AgAlP₂S₆ (Fdd2, #43), missing P atom | r2SCAN with HSE06 band edges | ZPL energy for electron capture by the 0 charge state 1.48 eV | Franck–Condon shift for electron capture at charge 0 0.42 eV | mean phonon energy Eph for capture of an electron by the 0 charge state 47 meV | classical energy barrier to non-radiative electron capture by the defect in charge state 0 0.68 eV | emission maximum assuming radiative electron capture by a center of charge 0 1.06 eV | 300 K emission peak width (FWHM) for capture of a CBM electron by the 0 charge state 0.39 eV